Computed values

When a film of Fe3C(010) on MgTa2O6(101) is calculated with r2SCAN+rVV10, the shortest nearest-neighbour distance across the interface is 1.94 Å and the dipole-induced potential shift at the interface is 0.58 eV.

When a film of WB(112) on Sr2TiO4(001) is calculated with r2SCAN+rVV10, the shortest nearest-neighbour distance across the interface is 1.89 Å and the dipole-induced potential shift at the interface is 3.26 eV.

When a film of Ru2B3(10-12) on ScAlN2(010) [wurtzite (10-10)] is calculated with r2SCAN+rVV10, the shortest nearest-neighbour distance across the interface is 1.39 Å and the dipole-induced potential shift at the interface is 2.72 eV.

When a film of Zr(10-11) on ZrSiO4(100) is calculated with r2SCAN+rVV10, the shortest nearest-neighbour distance across the interface is 2.27 Å and the dipole-induced potential shift at the interface is -0.08 eV.